HfTiNbZn in #99; r²SCAN; ΔE_hull: 61 meV/atom; E_coh: 4.82 eV/atom; DOS at EF: 0.97 per eV per atom; band-structure Sommerfeld coefficient γ_band: 9.12 mJ/(mol K²); ρ_calc: 8.95 g/cm3; formation energy per atom including spin-orbit coupling: -0.085 eV/atom
TiNb₂Ir in #40; r²SCAN; ΔE_hull: 0.0 meV/atom; E_coh: 6.73 eV/atom; DOS at EF: 0.71 per eV per atom; band-structure Sommerfeld coefficient γ_band: 6.72 mJ/(mol K²); ρ_calc: 10.7 g/cm3; formation energy per atom including spin-orbit coupling: -0.569 eV/atom
Zr₂RhZn in #123; r²SCAN; ΔE_hull: 49 meV/atom; E_coh: 5.12 eV/atom; DOS at EF: 0.62 per eV per atom; band-structure Sommerfeld coefficient γ_band: 5.88 mJ/(mol K²); ρ_calc: 8.09 g/cm3
PuTcPH2 in Cmcm; r²SCAN; ΔE_hull: 30 meV/atom; E_coh: 4.18 eV/atom; DOS at EF: 0.47 per eV per atom; band-structure Sommerfeld coefficient γ_band: 5.55 mJ/(mol K²); ρ_calc: 10.55 g/cm3; formation energy per atom including spin-orbit coupling: -0.670 eV/atom
Tl₃Cr₂VSe₆ in #12; r²SCAN; ΔE_hull: 19 meV/atom; E_coh: 3.49 eV/atom; DOS at EF: 0.24 per eV per atom; band-structure Sommerfeld coefficient γ_band: 6.8 mJ/(mol K²); ρ_calc: 7.27 g/cm3; formation energy per atom including spin-orbit coupling: -0.699 eV/atom
K₂Pd₂NpS₄ in #12; r²SCAN; ΔE_hull: 70 meV/atom; E_coh: 4.14 eV/atom; DOS at EF: 0.34 per eV per atom; band-structure Sommerfeld coefficient γ_band: 7.20 mJ/(mol K²); ρ_calc: 5.16 g/cm3; formation energy per atom including spin-orbit coupling: -1.231 eV/atom
Sc₂MgIr₅B₂ in #127; r²SCAN; ΔE_hull: 0.0 meV/atom; E_coh: 6.63 eV/atom; DOS at EF: 0.31 per eV per atom; band-structure Sommerfeld coefficient γ_band: 7.3 mJ/(mol K²); ρ_calc: 13.45 g/cm3; formation energy per atom including spin-orbit coupling: -0.837 eV/atom
V₄SbSe₈ in #119; r²SCAN; ΔE_hull: 39 meV/atom; E_coh: 3.99 eV/atom; DOS at EF: 0.27 per eV per atom; band-structure Sommerfeld coefficient γ_band: 8.3 mJ/(mol K²); ρ_calc: 5.33 g/cm3; formation energy per atom including spin-orbit coupling: -0.801 eV/atom